{"formula": "CaAg4P2", "sg": "Cmmm", "case": "at 2.5 GPa", "xc": "r²SCAN", "calculated E_g [eV]": 0.0}
{"formula": "WMo3Te8", "sg": "Imm2", "case": "+3% biaxial strain in the (010) plane, other dimensions held", "xc": "HSE", "calculated E_g [eV]": 0.8}
{"formula": "PdPt3GeSi3", "sg": "R3m", "xc": "r2SCAN-L", "calculated E_g [eV]": 0.0}
{"formula": "C4H6N6O3", "sg": "C2/c", "case": "under an applied pressure of 2 GPa", "xc": "r2SCAN+D3(BJ)-ATM", "calculated E_g [eV]": 2.5}